Simulation summary

formula & symmetry & method & rms displacement at 298 K (Ga, a) [Å] & rms displacement at 298 K (Ga, b) [Å] & rms displacement at 298 K (Ga, c) [Å] & rms displacement at 298 K (Si, a) [Å] & rms displacement at 298 K (Si, b) [Å] & rms displacement at 298 K (Si, c) [Å] \\
\hline
GaSi3C3N & Pm & DFT-r2SCAN & 0.054 & 0.055 & 0.053 & 0.050 & 0.049 & 0.050 \\